compound & space group & method & average net Bader charge per Dy atom [e] & average net Bader charge per Ni atom [e] & average net Bader charge per Al atom [e] \\
\hline
AlNiDy & P$\bar{6}$2m, #189 & r²SCAN & 1.40 & -2.00 & 0.60 \\